Computed values

According to DFT-r2SCAN, AsGaGe (R-3m, #166) has a volume of the conventional unit cell (hexagonal axes) of 413.5 Å³, a number of formula units Z of 6 and a volume per atom of 22.97 Å³.
According to DFT-r2SCAN, the Zr-Ti-Au-In compound ZrTi3Au4In8 (I4/mmm, #139) has a volume of the conventional unit cell of 625.6 Å³ and a number of atoms in the cell of 32.
At the DFT-r2SCAN level, Al2MgPdPt2Zr3 (Amm2, #38) shows a volume of the conventional unit cell of 326.0 Å³, a number of atoms in the cell of 18 and a volume per atom of 18.11 Å³.
At the DFT-r2SCAN level, FNaO4SZn (C2/c, #15) shows a volume of the conventional unit cell of 369.9 Å³ and a number of atoms in the cell of 32.
According to HSE12s, AsMo3P6SbW (Cm, #8) has a volume of the conventional unit cell (24 atoms) of 370.1 Å³.
At the revPBE level, FePS3 (C2/m, #12) shows a volume of the conventional unit cell (Z = 4) of 559.4 Å³ and a volume per atom of 27.97 Å³.
At the PET-OMat-S (machine-learned potential) level, the Fe-Co compound Fe2Co (P-6m2, #187) shows a volume of the conventional unit cell of 60.83 Å³ and a number of formula units Z of 2.
According to SevenNet-l3i5 (machine-learned potential), O4SiSn (C2, #5) has a volume of the conventional unit cell of 462.0 Å³, a number of formula units Z of 4 and a volume per atom of 19.25 Å³.
According to PET-MAD-S 1.6 (machine-learned potential), the Li-Zn compound Li3Zn (Fm-3m, #225) has a volume of the conventional unit cell (Z = 4) of 259.1 Å³.
According to DFT-r2SCAN, Föppl-structure Li2O2 has a volume of the conventional unit cell (Z = 2) of 64.08 Å³ and a volume per atom of 8.010 Å³.
At the r²SCAN+rVV10 level, the rubidium nickel oxide RbNi3O4 (P4/mmm, #123) shows a volume of the conventional unit cell of 122.8 Å³, a number of formula units Z of 1 and a volume per atom of 15.35 Å³.
According to DFT-HSE06, the iron gallium germanide FeGa6Ge2 (P-62m, #189) has a volume of the conventional unit cell (9 atoms) of 148.6 Å³.
At the DFT-r2SCAN level, the Sc-Mg-In compound ScMg2In (Amm2, #38) shows a volume of the conventional unit cell (Z = 4) of 353.8 Å³.
According to DFT-PBE, the iridium palladium nickel silicide Ir2PdNiSi4 (Pm, #6) has a volume of the conventional unit cell (Z = 1) of 113.1 Å³.
According to r²SCAN+D3(BJ), CNb2Se2 (R-3m, #166) has a volume of the conventional unit cell (hexagonal axes) of 259.7 Å³ and a number of formula units Z of 3.
According to PET-OMat-S (machine-learned potential), the Ag-Pd-In-Bi compound AgPdIn2Bi2 (F222, #22) has a volume of the conventional unit cell of 583.1 Å³ and a number of formula units Z of 4.
According to rVV10, S12Se4TaVW6 (Imm2, #44) has a volume of the conventional unit cell (Z = 2) of 930.7 Å³ and a volume per atom of 19.39 Å³.
At the DFT-r2SCAN level, skutterudite RhSb3 shows a volume of the conventional unit cell (32 atoms) of 806.6 Å³ and a volume per atom of 25.21 Å³.
According to DFT-r2SCAN, SrCoMoN3 (P-1) has a volume of the conventional unit cell (Z = 2) of 180.0 Å³.
At the BLYP level, the strontium boride SrB6 (Pm-3m, #221) shows a volume of the conventional unit cell of 75.18 Å³, a number of atoms in the cell of 7 and a volume per atom of 10.74 Å³.
According to DFT-HSE06, the iron bismuth oxide FeBiO4 (Cmmm, #65) has a volume of the conventional unit cell of 143.4 Å³, a number of formula units Z of 2 and a volume per atom of 11.95 Å³.
At the DFT-r2SCAN level, Cd6S4SeTe (P3m1, #156) shows a volume of the conventional unit cell of 330.3 Å³, a number of atoms in the cell of 12 and a volume per atom of 27.53 Å³.
According to DFT-PBE, B2 AlRh (Pm-3m, #221) has a volume of the conventional unit cell of 27.04 Å³ and a number of atoms in the cell of 2.
According to DFT-PBEsol, AlB4Sb5 (Imm2) has a volume of the conventional unit cell of 398.0 Å³ and a number of formula units Z of 2.
According to HSE06+D3, BeBr2 (Ibam) has a volume of the conventional unit cell of 310.4 Å³ and a number of formula units Z of 4.
At the DFT-PBEsol level, the zirconium cobalt silicide ZrCoSi (P4/nmm, #129) shows a volume of the conventional unit cell (6 atoms) of 87.78 Å³.
At the MACE-MPA-0 (machine-learned potential) level, the Ag-Au-In compound AgAuIn4 (Amm2, #38) shows a volume of the conventional unit cell (48 atoms) of 1159 Å³ and a volume per atom of 24.14 Å³.
At the r²SCAN+rVV10 level, RbCuMnSe2 (I-4m2) shows a volume of the conventional unit cell of 233.6 Å³ and a number of atoms in the cell of 10.
According to DFT-PBE, wurtzite BeO has a volume of the conventional unit cell (4 atoms) of 28.01 Å³.
According to MS2, the iridium cobalt nickel silicide IrCoNi2Si8 (P2/m, #10) has a volume of the conventional unit cell (12 atoms) of 161.1 Å³.
At the DFT-r2SCAN level, Zr4Mn3Fe3Ni2 (R-3m) shows a volume of the conventional unit cell (hexagonal axes, Z = 3) of 547.6 Å³.
At the DFT (LDA) level, Heusler Ru2SnTi (Fm-3m, #225) shows a volume of the conventional unit cell of 235.5 Å³ and a number of formula units Z of 4.